DFT results

crystal; symmetry; functional; field gradient Vzz (V) [×10²¹ V/m²]; field gradient's asymmetry (V); quadrupole coupling size (V) [MHz]; highest NQR line (V) [MHz]
VGa3; I4/mmm; r²SCAN; -3.55; 0.00; 4.46; 0.956